nickel gold fluoride (NiAuF) (Pmn2₁, no. 31), at a temperature of 300 K | r2SCAN meta-GGA (remark: metallic, and in good metals electrons carry most of the heat; the lattice part leaves out scattering by electrons, so may be too high) | κ_lat 2.0 W/(m·K) | lattice thermal conductivity κ_pure of isotopically pure material 2.0 W/(m·K) | phonon thermal conductivity for a grain size of 100 nm 1.7 W/(m·K) | phonon thermal diffusivity Dph 0.77 mm²/s | constant-volume heat capacity 2.63 MJ/(m³ K) | anharmonic linewidth/frequency (heat-capacity-weighted, %) 3.3
δ′-Ti₂N, -3% (100) biaxial strain, out-of-plane dimension fixed | PET-OMAD-S (machine-learned potential) | lowest zone-center optical phonon frequency (negative if imaginary) 231.9 cm⁻¹
C₁₅H₆BrNO₃ (P1̄, no. 2) | r2SCAN+rVV10 | electron effective mass in a direction tilted 2 degrees from the a axis 1.4 mₑ | electron effective mass at 13° from the b axis 4.1 mₑ
indium plutonium oxide (In₂PuO₆) (P4₂/mnm, no. 136) | r2SCAN meta-GGA | computed band-gap energy 0.78 eV